{"compound": "Ga2TeSe", "space_group": "P-6m2", "method": "vdW-DF2", "unit-cell volume (8 atoms) [Å³]": 251.6, "volume per atom [Å³]": 31.46}
{"compound": "BaBi2", "space_group": "Cmcm", "method": "BLYP", "unit-cell volume [Å³]": 499.8, "number of formula units Z": 4}
{"compound": "monoclinic BiMnO3", "space_group": "C2/c", "method": "PBE+D3", "unit-cell volume [Å³]": 486.4, "number of atoms in the cell": 40}
{"compound": "Th2PO2", "space_group": "P-3m1", "method": "r²SCAN", "unit-cell volume [Å³]": 95.25, "number of formula units Z": 1}